| Formula | Symmetry | Functional | Log moment slope with log volume | Hydrostatic bulk modulus [GPa] |
|---|---|---|---|---|
| TiV6Ga | Amm2 | r²SCAN | 3.89 | 135 |
| Y3Pt | Pnma | r²SCAN | 1.20 | 55.8 |
| CoMn2N2 | I4/mmm | r²SCAN | 1.02 | 144 |
| FePd4Cu3 | P4/mmm | r²SCAN | 0.20 | 175 |